{"compound": "hexagonal CoMnGe", "space_group": "P63/mmc", "system": "-3% uniaxial strain along [11-20]", "method": "DFT (r2SCAN)", "magnetization M [μB per atom]": 1.44, "measured": "unstrained CoMnGe (Ni2In type, P63/mmc): saturation moment per atom 0.9 μB"}